Computed values

Calculations on Fe3 Pt1 (space group Fm-3m) with phonons alone in PBEsol, with the spins held in order, at 300 K yield a phonon-limited mean free path of electrons at 300 K of 48.2 nm and a phonon-limited resistivity at 300 K of 3.67 μΩ cm.
With phonons alone in PBEsol, with the spins held in order, at 300 K, we obtain for Ge1 Mn2 Ni5 (space group Pbam) a phonon-limited mean free path of electrons at 300 K of 20.5 nm and a phonon-limited resistivity at 300 K of 11.09 μΩ cm.